First-principles data

WSTe, sheet, two monolayers stacked with a 180° twist, sulfur above tungsten by r²SCAN+D3(BJ) => bilayer E_bind per unit area 0.456 J m-2
GeP, sheet, bilayer, 0° twist, P atop P by rVV10 => bilayer E_bind per unit area 0.233 J m-2